GFN1-xTB (tight binding) predicts that TiTaV₂C₄ (P2/c) (remark: doubtful: it relaxed to a cell whose proportions differ from the given one's by over 8%) has a unit-cell volume (16 atoms) of 132.8 Å³. r2SCAN+D3(BJ) gives AgNCO (P2₁/m) a unit cell volume of 113.5 Å³, a number of atoms in the cell of 8 and a volume per atom of 14.19 Å³. r2SCAN+rVV10 predicts that Cs₂Se₃S₂ (Cmc2₁) has a cell volume V (28 atoms) of 887.0 Å³. WC gives AgCuCs₂Po₂ (P-4m2) a unit cell volume of 208.8 Å³ and a number of formula units Z of 1.